| compound | symmetry | system | functional | magnetization M [μ_B/atom] | lab value |
|---|---|---|---|---|---|
| La4YTi4N10 | I4/mmm | - | r²SCAN | 0.00 | - |
| Rb2KPu3O12 | R-3m | - | r²SCAN | 0.06 | - |
| Y2CoZn3 | Cm | - | r²SCAN | 0.00 | - |
| Sr5Ga | P4/mmm | - | r²SCAN | 0.00 | - |
| SrNi2O6 | P-31m | - | rSCAN | 0.22 | - |
| SnNb2O7 | Pnna | - | r²SCAN+rVV10 | 0.00 | - |
| PbBiTe4 | P-3m1 | - | r²SCAN | 0.00 | - |
| HfMoTe2SeS | P-3m1 | - | rev-vdW-DF2 | 0.00 | - |
| NaOsAsO6 | C2 | - | r²SCAN | 0.00 | - |
| Na4InPu3S8 | R-3m | - | r²SCAN | 0.94 | - |
| GeIrTe | P2_13 | - | r²SCAN+rVV10 | 0.00 | - |
| Ba8ZnIn2 | C2/m | - | r²SCAN | 0.00 | - |
| NaMg2GaTe4 | Pc | - | r²SCAN+rVV10 | 0.00 | - |
| ZnMn2TiO6 | R3 | (0001) plane strained biaxially by +1.5%, remaining dimensions unchanged | GGA-PBEsol | 0.20 | - |
| CuCd2GaTe4 | I-42m | - | r²SCAN+rVV10 | 0.00 | - |
| CaPtSi | P213 | - | r²SCAN | 0.00 | - |
| KCoIrSe3 | P2_1/m | - | r²SCAN | 0.00 | - |
| La2Ni2Se5 | P4_2/m | - | r²SCAN+rVV10 | 0.00 | - |
| ZrRu2N | P4/nmm | constrained to the ZrNb2N lattice | HSE12s | 0.56 | - |
| L12 ScGa3 | - | - | r²SCAN | 0.00 | - |
| Bi2Cu2Se5 | R-3m | - | HSE06+D3 | 0.00 | - |
| CsCoAmSe3 | Cmcm | - | r²SCAN+rVV10 | 0.00 | - |
| Li3Ag3CuF8 | C2/m | - | r²SCAN | 0.00 | - |
| MnGaGe | P4/nmm | -2.4% [100] uniaxial strain, lateral dimensions fixed | BEEF-vdW | 0.71 | unstrained MnGaGe (Cu2Sb type, P4/nmm): saturation moment per atom 0.553 μB |
| lacunar spinel GaNb4S8 | - | - | rVV10 | 0.00 | - |
| antifluorite sodium monosulfide | - | - | r²SCAN+rVV10 | 0.00 | - |
| Li2Ca3Zn2P4 | P-3m1 | - | r²SCAN+rVV10 | 0.00 | - |
| Ti11IrB24 | R-3m | - | r²SCAN | 0.00 | - |
| V2FePt | P4/mmm | - | r²SCAN | 0.23 | - |
| FeRh2Zn | Fm-3m | - | r²SCAN | 1.10 | - |
| FeNiAl2 | Fm-3m | - | r²SCAN | 0.00 | - |
| Tl3U3VSe8 | R-3m | - | r²SCAN+rVV10 | 0.67 | - |